crystal, space group, case, functional, remark, result
BN, P-6m2, "Au_B (site 1 of 2), x_Au = 12.5%", rVV10, doubtful, total magnetic moment per cell 0.389 μB; maximum spin magnetic moment on a single atom 0.086 μB
CoAl11, P-3m1, "neutral V_Al (site 4 of 6), 48-site supercell", PBEsol, doubtful, total magnetic moment per cell 2.494 μB
CdZn3Se2Te2, P3m1, "Sb_Te (next to 3 Cd and 1 Zn), x_Sb = 12.5%", HSE06, doubtful, total magnetic moment per cell 0.000 μB; maximum spin magnetic moment on a single atom 0.000 μB
CrPtPd6, P4/mmm, "neutral Pt-on-Pd antisite (site 1 of 2), 32-atom cell", r2SCAN, doubtful, total magnetic moment per cell 7.624 μB
zincblende GaSb, -, "Ag_Ga, x_Ag = 3.7%", optPBE-vdW, doubtful, total magnetic moment per cell 0.462 μB; maximum spin magnetic moment on a single atom 0.031 μB
HgZn3S3Te, R3m, "neutral V_Zn (site 2 of 3), 32-site supercell", OFR2, doubtful, total magnetic moment per cell 0.221 μB; maximum spin magnetic moment on a single atom 0.028 μB
Ni2GaO4, I41/amd, "Pt_Ni, 1 out of 8", HSE06, -, total magnetic moment per cell 12 μB; maximum spin magnetic moment on a single atom 1.691 μB
Ga2Al3N2P3, P1, "neutral V_Ga (next to 3 N and 1 P), 30-site supercell", r2SCAN, "doubtful: the moment doesn't fit the electron count, so bands are partly filled on this k-mesh", total magnetic moment per cell 1.828 μB; maximum spin magnetic moment on a single atom 0.337 μB
ZnGaAlS4, I-4, "Bi_Zn, 1 out of 5", mBJ, -, total magnetic moment per cell 1 μB; maximum spin magnetic moment on a single atom 0.480 μB
Ba4Ta2O9, P63/m, "Mn_Ta, 1 out of 4", PBEsol+SOC, -, total magnetic moment per cell 2 μB; maximum spin magnetic moment on a single atom 1.799 μB; largest magnitude of the atomic orbital moment μL 0.027 μB
Cs2KInCl6, Fm-3m, "Pb_In, 1 out of 4", r²SCAN+rVV10, -, total magnetic moment per cell 1 μB; maximum spin magnetic moment on a single atom 0.241 μB
La2Te3MoO12, Pnma, "Bi_Te (6-fold site), 1 out of 12", AM05, -, total magnetic moment per cell 1.002 μB; maximum spin magnetic moment on a single atom 0.239 μB
SrRhCoO6, P312, "neutral Sr_i, 27-site supercell", TM, -, total magnetic moment per cell 3.849 μB; maximum spin magnetic moment on a single atom 0.657 μB
LiN3, R-3m, "C_N (1-fold site), 1 out of 24", PBEsol+SOC, -, total magnetic moment per cell 0.998 μB; maximum spin magnetic moment on a single atom 0.352 μB; largest magnitude of the atomic orbital moment μL 0.008 μB
Na3InCl6, R-3, "Te_Cl, 1 out of 18", r2SCAN, -, total magnetic moment per cell 1 μB; maximum spin magnetic moment on a single atom 0.484 μB
Ruddlesden-Popper Sr2TiO4, -, "Ce_Sr, 1 out of 10", r2SCAN, doubtful, total magnetic moment per cell 0.875 μB; maximum spin magnetic moment on a single atom 0.887 μB
MgCd2Zn3O6, Pm, "neutral V_Cd (site 2 of 2), 24-site supercell", r²SCAN+D3(BJ), -, total magnetic moment per cell 2 μB; maximum spin magnetic moment on a single atom 0.527 μB
VN, I41md, "Mn_V, 1 out of 18", r2SCAN, -, total magnetic moment per cell 2 μB; maximum spin magnetic moment on a single atom 2.317 μB
MgMoO4, Cmcm, "neutral Cu_i, 36-site supercell", r²SCAN+rVV10, -, total magnetic moment per cell 1 μB; maximum spin magnetic moment on a single atom 0.451 μB
ScAl2N3, I-4m2, "Sn substituting for Al, 1 in 10", mBJ, doubtful, total magnetic moment per cell 0.000 μB; maximum spin magnetic moment on a single atom 0.000 μB
Sc2H2ClBr3, P3m1, "neutral V_Sc (site 1 of 2), 32-site supercell", r2SCAN, -, total magnetic moment per cell 1 μB; maximum spin magnetic moment on a single atom 0.380 μB
Eu2OI2, Ibam, "N substituting for O, 1 in 6", SOGGA, -, total magnetic moment per cell 83 μB; maximum spin magnetic moment on a single atom 6.607 μB
orthorhombic CuGeO3, Pmma, "Cl_O (3-fold site), 1 out of 24", mBEEF, not the ground state, total magnetic moment per cell 7 μB; maximum spin magnetic moment on a single atom 0.693 μB
Pb8S5Se3, Cm, "Sb_Se (site 3 of 3), x_Sb = 16.7%", HSE06, doubtful, total magnetic moment per cell 0.000 μB; maximum spin magnetic moment on a single atom 0.000 μB
natisite-type Na2TiGeO5, -, "neutral V_Ti, 36-site supercell", r²SCAN+D3(BJ), doubtful: the cell isn't fully relaxed, total magnetic moment per cell 4 μB; maximum spin magnetic moment on a single atom 1.677 μB
geikielite (MgTiO3), R-3, "Cd_Ti, x_Cd = 25%", PBEsol+U, -, total magnetic moment per cell 1.998 μB; maximum spin magnetic moment on a single atom 0.359 μB
1T-HfS2, -, "Au_Hf, 1 out of 9", r2SCAN, -, total magnetic moment per cell 1 μB; maximum spin magnetic moment on a single atom 0.228 μB
2H-YCuO2, P63/mmc, "Pb substituting for Y, 1 in 8", r²SCAN+rVV10, doubtful, total magnetic moment per cell 0.125 μB; maximum spin magnetic moment on a single atom 0.017 μB
ferroelectric LiTaO3, R3c, "Cd substituting for Ta, 1 in 8", PBEsol, -, total magnetic moment per cell 0.994 μB; maximum spin magnetic moment on a single atom 0.137 μB
LaCu2BiO2Se2, P4mm, "Sb_Se (site 2 of 2), 1 out of 8", mBEEF, doubtful, total magnetic moment per cell 0.333 μB; maximum spin magnetic moment on a single atom 0.039 μB
Gd3SbO3, C2/m, "Ba_Gd (site 2 of 3), x_Ba = 8.33%", r2SCAN, "not the ground state; doubtful: the k-mesh, or the interpolation on it, may be too coarse", total magnetic moment per cell 77 μB
Cs2V5O13, I4mm, "neutral Cs vacancy, 40-atom cell", r2SCAN, -, total magnetic moment per cell 1 μB; maximum spin magnetic moment on a single atom 0.307 μB